Formula; Symmetry; System; Method; Result
AlBN2; R3m; at 4.5 GPa; DFT-PBEsol; "minimum optical phonon frequency ω_min at the Γ point (imaginary modes negative) 300.2 1/cm; mean phonon thermal conductivity κph at a temperature of 300 K 43.59 W m-1 K-1; 300 K lattice thermal conductivity (LTC) transverse to the c axis 40.49 W m-1 K-1; average lattice thermal conductivity of the isotopically pure crystal at 300 K 44.25 W m-1 K-1"
Bi2 Ca1 O6 Zr1; #148; -; DFT-PBEsol; minimum optical phonon frequency ω_min at the Γ point (imaginary modes negative) 84.16 1/cm
Al4 Ga1 P1 Sb4; #160; +1% equibiaxial strain in (0001); MACE-MPA-0 (machine-learned potential); minimum optical phonon frequency ω_min at the Γ point (imaginary modes negative) 36.78 1/cm
Pd3 Pt2; #139; +1.5% equibiaxial strain in (110); DFT-HSE06; minimum optical phonon frequency ω_min at the Γ point (imaginary modes negative) 57.14 1/cm